{"formula": "cubic ruthenium aluminide (110) on top of orthorhombic Si₂CN₄(100)", "xc": "r²SCAN+rVV10", "shortest distance across the interface [Å]": 1.96, "interface dipole barrier [eV]": -0.652}